Task: estimate the r2SCAN result for A15 SnMo₃ (space group No. 223).
Answer: volume of the unit cell 132.3 Å³ and number of atoms in the cell 8

Task: estimate the PET-OMAD-S (machine-learned potential) result for zircon-type VYO₄.
Answer: volume of the unit cell (24 atoms) 315.2 Å³

Task: estimate the r2SCAN+D4 result for LiNb2Se4 (space group P-3m1).
Answer: volume of the unit cell (7 atoms) 138.8 Å³

Q: What does r2SCAN+U give for K11Co13O24 (space group P1)?
A: The volume of the unit cell is 703.7 Å³, the number of atoms in the cell is 48 and the volume per atom is 14.66 Å³.